Simulation summary

1. In3Al2N2Sb3 (Imm2, No. 44): DFT-LDA unit-cell volume 456.2 Å³, number of atoms in the cell 20
2. platinum disulfide (P-3m1, No. 164): optB88-vdW (remark: doubtful: it relaxed to a cell whose proportions differ from the given one's by over 8%) conventional cell volume 56.62 Å³, number of formula units Z 1
3. copper nickel tin sulfide (Fmm2, No. 42): PET-OMat-S (machine-learned potential) unit-cell volume 616.8 Å³, number of atoms in the cell 32, volume per atom 19.27 Å³
4. sodium zinc antimonide (P63/mmc, No. 194): DFT (PBEsol) cell volume 153.1 Å³, number of formula units Z 2, volume per atom 25.51 Å³
5. TiMoN2 (P-3m1, No. 164): SevenNet-l3i5 (machine-learned potential) unit cell volume (4 atoms) 40.52 Å³
6. Ca2RuGe2 (C2/m): r2SCAN meta-GGA unit cell volume 433.2 Å³, number of formula units Z 4
7. CsZnBiF6 (P312, No. 149): HISS cell volume V (9 atoms) 190.1 Å³
8. Pb4Sn2Ta2O13 (Imm2, No. 44): DFT (PBE) unit cell volume (Z = 2) 618.0 Å³, volume per atom 14.72 Å³
9. CaLaPd (Cmcm, No. 63): BEEF-vdW volume of the conventional unit cell 387.5 Å³, number of atoms in the cell 12
10. InGa2N3 (P3m1, No. 156): DFT-LDA conventional cell volume 150.3 Å³, number of formula units Z 2
11. Bi2S3 (C2/m): r²SCAN+D4 unit-cell volume (Z = 4) 547.0 Å³
12. Mg2Ge3O8 (P63mc, No. 186): r²SCAN+rVV10 volume of the unit cell (26 atoms) 264.4 Å³
13. Cu6AuGe (P-6m2, No. 187): r2SCAN meta-GGA cell volume V (8 atoms) 101.9 Å³
14. PtTiGeSi (Pmn21, No. 31): r2SCAN meta-GGA unit cell volume (Z = 2) 128.2 Å³
15. RhZnAl4 (I41/amd, No. 141): r2SCAN meta-GGA unit cell volume 407.0 Å³, number of atoms in the cell 24
16. BaScAgTe3 (Cmcm): DFT (PBEsol) cell volume 703.3 Å³, number of atoms in the cell 24